DFT results

compound	space group	measured	method	remark	result
glassy SbTeSeS (atomic ratio Sb:Te:Se:S = 15:56:9:20)	-	-	r2SCAN+rVV10	a learned potential made the glass	ρ 5.22 g/cm³
amorphous Ge39Se53S8	-	-	r2SCAN+rVV10	a learned potential made the glass	ρ 4.26 g/cm³
V$_{5}$NiIn$_{2}$	I4/mcm, tetragonal	-	r2SCAN meta-GGA	-	mass density 7.18 g/cm³; decomposition energy ΔE$_{d}$ (compound minus competing phases) 170 meV atom⁻¹; energy of cohesion 4.05 eV atom⁻¹; DOS at E$_{F}$ 0.62 per eV per atom
Zr$_{6}$CoBi$_{2}$	P-62m, hexagonal	-	r2SCAN meta-GGA	-	mass density 8.57 g/cm³; decomposition energy ΔE$_{d}$ (compound minus competing phases) -42 meV atom⁻¹; energy of cohesion 5.22 eV atom⁻¹; DOS at E$_{F}$ 0.66 per eV per atom
LiNd$_{3}$CuSn(SO$_{4}$)$_{4}$(TeO$_{3}$)$_{4}$	P1, triclinic	-	r2SCAN+U	-	mass density 4.91 g/cm³
Sc$_{3}$Ti$_{3}$Rh$_{4}$In$_{6}$	Amm2, orthorhombic	-	r2SCAN meta-GGA	-	mass density 7.673 g/cm³; mean NN distance 2.771 Å; unit-cell parameter a 6.320 Å; cell length b 12.78 Å; lattice parameter c 7.391 Å; average distance from the Ti site to its 12 nearest neighbors 2.970 Å
pyrochlore Y$_{2}$Ti$_{2}$O$_{7}$	-	density 5.03 g/cm³ (pyrochlore, directly measured density)	r2SCAN meta-GGA	-	mass density 4.98 g/cm³; decomposition energy ΔE$_{d}$ (compound minus competing phases) 9 meV atom⁻¹; energy of cohesion 7.05 eV atom⁻¹
glassy Hf$_{20.3}$Si$_{8.5}$Mg$_{6.8}$O$_{64.4}$	-	-	r2SCAN+rVV10	a learned potential made the glass	ρ 6.850 g/cm³; E 119.638 GPa; cation coordination number (mean) 5.434; mean bond distance 2.006 Å; formation energy E$_{f}$ -3.417 eV atom⁻¹
RbHfTa$_{16}$Bi$_{2}$	P4mm, tetragonal	-	r2SCAN meta-GGA	-	mass density 14.71 g/cm³; decomposition energy ΔE$_{d}$ (compound minus competing phases) 62 meV atom⁻¹; energy of cohesion 6.97 eV atom⁻¹; DOS at E$_{F}$ 1.07 per eV per atom
TiNbAl$_{6}$	P4/mmm, tetragonal	-	r2SCAN meta-GGA	-	mass density 4.00 g/cm³; decomposition energy ΔE$_{d}$ (compound minus competing phases) 7 meV atom⁻¹; energy of cohesion 4.54 eV atom⁻¹; DOS at E$_{F}$ 0.26 per eV per atom
SrAl$_{2}$Sn$_{2}$	P-3m1, trigonal	-	r2SCAN meta-GGA	-	mass density 4.48 g/cm³
Ac$_{2}$Ge$_{2}$Te	R-3m, rhombohedral	-	r2SCAN+D4	-	mass density 7.93 g/cm³; decomposition energy ΔE$_{d}$ (compound minus competing phases) -2 meV atom⁻¹; DOS at E$_{F}$ 0.37 per eV per atom